DFT results

1. AgZnF5 (C2/c): r²SCAN energy above the ground-state hull 77 meV/atom, E_coh per atom 2.96 eV atom⁻¹, D_calc 4.41 g/cm^3
2. SrWF5 (C2/c): r²SCAN+U energy above the ground-state hull 48 meV/atom, D_calc 4.92 g/cm^3
3. SrFeRuO6 (P312): r²SCAN+U energy above the ground-state hull 74 meV/atom, D_calc 4.80 g/cm^3
4. Ca6NiSb2 (P-62m): r²SCAN+rVV10 energy above the ground-state hull 72 meV/atom, E_coh per atom 3.30 eV atom⁻¹, D_calc 3.41 g/cm^3, ΔE_f with SOC -0.660 eV atom⁻¹
5. PbZnNiO4 (Imma): r²SCAN+U energy above the ground-state hull 13 meV/atom, D_calc 7.77 g/cm^3, ΔE_f with SOC -1.262 eV atom⁻¹
6. Ra2MgPuO6 (Fm-3m): r²SCAN energy above the ground-state hull 0.0 meV/atom, E_coh per atom 5.46 eV atom⁻¹, D_calc 8.95 g/cm^3, ΔE_f with SOC -3.013 eV atom⁻¹
7. Cs3Dy3ZrS8 (R-3m): r²SCAN+rVV10 (remark: 4f levels left out) energy above the ground-state hull 4 meV/atom, D_calc 4.65 g/cm^3
8. RbBaYCl6 (P-31c): r²SCAN+rVV10 energy above the ground-state hull 82 meV/atom, E_coh per atom 4.38 eV atom⁻¹, D_calc 2.79 g/cm^3
9. YNb2O5N (P1): r²SCAN energy above the ground-state hull 73 meV/atom, E_coh per atom 6.90 eV atom⁻¹, D_calc 5.53 g/cm^3
10. MgCoF5 (Immm): r²SCAN+U energy above the ground-state hull 87 meV/atom, D_calc 3.37 g/cm^3
11. RbAu3S2 (P-3m1): r²SCAN+rVV10 energy above the ground-state hull 0.0 meV/atom, E_coh per atom 3.54 eV atom⁻¹, D_calc 7.77 g/cm^3, ΔE_f with SOC -0.454 eV atom⁻¹
12. PbCuVO4(OH) (Pnma): r²SCAN energy above the ground-state hull 0.0 meV/atom, E_coh per atom 4.81 eV atom⁻¹, D_calc 6.22 g/cm^3, ΔE_f with SOC -1.667 eV atom⁻¹ [experiment: density 5.9 g/cm³ (mottramite)]
13. GeTeSe (P1): r²SCAN+rVV10 energy above the ground-state hull 72 meV/atom, E_coh per atom 3.19 eV atom⁻¹, D_calc 4.99 g/cm^3, ΔE_f with SOC -0.101 eV atom⁻¹ [experiment: GeTeSe (β): density 5.2 g/cm³ (after shock compression)]
14. C10H12Br8MnN6 (P-1): r²SCAN+rVV10 energy above the ground-state hull 159 meV/atom, E_coh per atom 4.27 eV atom⁻¹, D_calc 2.73 g/cm^3
15. TlPd2F5 (Imma): r²SCAN energy above the ground-state hull 11 meV/atom, E_coh per atom 3.40 eV atom⁻¹, D_calc 6.59 g/cm^3, ΔE_f with SOC -1.543 eV atom⁻¹
16. MgPt3O6 (Cmmm): r²SCAN energy above the ground-state hull 0.0 meV/atom, E_coh per atom 4.71 eV atom⁻¹, D_calc 10.46 g/cm^3, ΔE_f with SOC -1.146 eV atom⁻¹
17. NaPdCl4 (P21/c): r²SCAN+rVV10 energy above the ground-state hull 39 meV/atom, E_coh per atom 2.94 eV atom⁻¹, D_calc 3.28 g/cm^3
18. ordered Cs0.5Rb1.5ZnH4 (P-3m1): r²SCAN energy above the ground-state hull 52 meV/atom, E_coh per atom 2.03 eV atom⁻¹, D_calc 2.92 g/cm^3
19. InGaSeS2 (Cmc21): r²SCAN+rVV10 energy above the ground-state hull 0.0 meV/atom, E_coh per atom 3.68 eV atom⁻¹, D_calc 4.66 g/cm^3
20. RbUCl5 (C2/c): r²SCAN+U energy above the ground-state hull 27 meV/atom, D_calc 3.29 g/cm^3
21. Ag2MnF6 (P42/mnm): r²SCAN+U energy above the ground-state hull 0.0 meV/atom, D_calc 4.86 g/cm^3
22. MnInF5 (Immm): r²SCAN+U energy above the ground-state hull 82 meV/atom, D_calc 4.05 g/cm^3
23. Tl2HfI6 (R-3): r²SCAN+rVV10 energy above the ground-state hull 17 meV/atom, E_coh per atom 3.15 eV atom⁻¹, D_calc 6.23 g/cm^3, ΔE_f with SOC -0.865 eV atom⁻¹
24. BaSb2Se4 (Cmcm): r²SCAN+rVV10 energy above the ground-state hull 77 meV/atom, E_coh per atom 3.53 eV atom⁻¹, D_calc 5.70 g/cm^3, ΔE_f with SOC -0.860 eV atom⁻¹